Computed values

CaAgO₂ in Pmma, orthorhombic by r2SCAN meta-GGA => field gradient Vzz (Ag) -6.80 ×10²¹ V/m², field gradient's asymmetry (Ag) 0.15, field gradient Vzz (Ca) -1.59 ×10²¹ V/m², field gradient's asymmetry (Ca) 0.22, quadrupole coupling size (Ca) 1.57 MHz, highest NQR line (Ca) 0.335 MHz
SrPtZn2 in R3m by r2SCAN meta-GGA => field gradient Vzz (Sr) -7.56 ×10²¹ V/m², field gradient's asymmetry (Sr) 0.00, quadrupole coupling size (Sr) 55.8 MHz, highest NQR line (Sr) 9.30 MHz
PbCd2HfO6 in R3 by r2SCAN meta-GGA => field gradient Vzz (Pb) 4.04 ×10²¹ V/m², field gradient's asymmetry (Pb) 0.00, field gradient Vzz (Hf) 3.38 ×10²¹ V/m², field gradient's asymmetry (Hf) 0.00, quadrupole coupling size (Hf) 275 MHz, highest NQR line (Hf) 59.0 MHz
Ta2Nb4In3C3 in C2/c by r2SCAN meta-GGA => field gradient Vzz (Ta) 10.8 ×10²¹ V/m², field gradient's asymmetry (Ta) 0.07, quadrupole coupling size (Ta) 825 MHz, highest NQR line (Ta) 177 MHz